Simulation summary

PBEsol predicts that BaSr3Co2Pd2N2 (space group Fmmm) ((010)-plane biaxial strain: +0.5%) has a cell volume per atom of 20 Å^3/atom.
r2SCANh predicts that KNbWO6 (space group F-43m) has a cell volume per atom of 13 Å^3/atom.
r2SCAN+rVV10 gives a random mixed crystal of InAlSb (In content 11.1%) (space group F-43m) a cell volume per atom of 30 Å^3/atom.
r2SCAN predicts that RuW3CN3 (space group P-6m2) has a cell volume per atom of 10 Å^3/atom.
r2SCAN gives Sc2ZrMo2C5 (space group R3m) a cell volume per atom of 12 Å^3/atom.
MACE-MPA-0 (machine-learned potential) predicts that LuCuNiGe2 (space group I-4m2) has a cell volume per atom of 16 Å^3/atom.
r2SCAN+rVV10 predicts that Y4AsTe2Se (space group P2/m) has a cell volume per atom of 26 Å^3/atom.
r2SCAN+rVV10 predicts that Na2ClBr (space group R-3m) has a cell volume per atom of 23 Å^3/atom.
revM06 predicts that KRhTe2 (space group P-3m1) has a cell volume per atom of 28 Å^3/atom.
r2SCAN predicts that AgCu2MgO2(SeO4)2 (space group P1) has a cell volume per atom of 13 Å^3/atom.
r2SCAN predicts that NaBiB2O5 (space group C2) has a cell volume per atom of 13 Å^3/atom.
r2SCAN gives CaAuScS3 (space group Cmcm) a cell volume per atom of 22 Å^3/atom.
r2SCAN predicts that CsNa2YBi2 (space group P2/c) has a cell volume per atom of 39 Å^3/atom.
HSE06 predicts that Lu3Co2Zn (space group P4/mmm) (remark: doubtful) has a cell volume per atom of 20 Å^3/atom.
r2SCAN gives NbNi5 (space group F-43m) a cell volume per atom of 12 Å^3/atom.
r2SCAN+rVV10 predicts that PbSn3S6 (space group P2_1/m) has a cell volume per atom of 24 Å^3/atom.